Calculated properties

Formula & Space group & Functional & Sliding barrier ΔE_slide [meV Å⁻²] & Interlayer sliding barrier (at the harder gap if there are two) [meV Å⁻²] \\
\hline
Mn₄Co₃O₁₄ & Cc, No. 9 & r2SCAN+U & 0.06 & 0.06 \\